At the r²SCAN level, hexagonal Y₃MgAlS₇ (P6₃, no. 173) (remark: signs depend on the cell's orientation) shows a second harmonic generation (SHG) coefficient d33 of -10.2 pm/V and a second harmonic generation (SHG) coefficient d31 of 0.42 pm/V.
According to r²SCAN, BaZn2(BO3)2 (P212121) (remark: signs depend on the cell's orientation) has a second harmonic generation (SHG) coefficient d14 of 0.30 pm/V.